DFT results

CaYPd$_4$Ga$_2$ (space group P$\bar{6}$m2, no. 187) was studied in r2SCAN, where its shear modulus equals 33.5 GPa, its Young's modulus equals 89.1 GPa, its Poisson ratio equals 0.33, its density equals 7.61 g/cm³, its hydrostatic bulk modulus equals 83.1 GPa and its universal anisotropy index equals 0.19.
Within r2SCAN, TaZrC$_2$ (space group Pmmn, no. 59) (using the TaNbC$_2$ cell parameters) is found to have an electron-phonon coupling constant λ of 0.508 and an electrons' mean free path at 300 K of 7.700 nm.
Within r2SCAN, Sr2AgAu3Ge4 (space group P-4m2) (remark: metallic, and in good metals electrons carry most of the heat) is found to have a bulk over shear modulus of 3.30, a longitudinal sound speed of 3.50 km/s, a transverse sound speed of 1.62 km/s, a mean sound speed of 1.83 km/s, a Debye temperature of 196 K and a minimum lattice thermal conductivity of 0.49 W/(m K).
The (001) surface of Ba2V3O9 (space group P21) (ending in O over BaO) was studied in r2SCAN, where its outer atoms move out from slab middle (O) equals 0.04 Å.
The point defect C$_{\mathrm{i}}$ in a-Y$_2$O$_3$ (site-to-site average) was studied in r2SCAN (remark: the same calculation in HSE06 failed its lab check; a learned potential made the glass), where its transition level above valence band (-2/-3) equals 3.33 eV, its transition level above valence band (-3/-4) equals 3.13 eV, its transition level above valence band (+4/+2) equals 1.79 eV, its transition level above valence band (+2/0) equals 2.87 eV, its transition level above valence band (+1/-1) equals 2.72 eV and its transition level above valence band (-2/-4) equals 3.23 eV.
The Se$_{\mathrm{Si}}$–Se$_{\mathrm{Si}}$ center in diamond cubic elemental silicon (space group Fd$\bar{3}$m, no. 227) was studied in r2SCAN, where its binding energy (positive if they attract) (Se_Si(+1) + Se_Si(+1) → Se_Si–Se_Si(+2)) equals 1.47 eV, its binding energy (positive if they attract) (Se_Si(0) + Se_Si(+1) → Se_Si–Se_Si(+1)) equals 1.64 eV and its binding energy (positive if they attract) (Se_Si(0) + Se_Si(0) → Se_Si–Se_Si(0)) equals 1.56 eV.
Nb2Rh3Pt (space group Cmmm) was studied in r2SCAN, where its mean Bader basin volume (Nb) equals 12.6 Å³, its mean Bader basin volume (Rh) equals 16.1 Å³ and its mean Bader basin volume (Pt) equals 17.4 Å³.
NaCaIrH$_6$ (space group P4/nmm, no. 129) was studied in r2SCAN, where its energy relative to the F-43m order equals 9.024 meV/atom.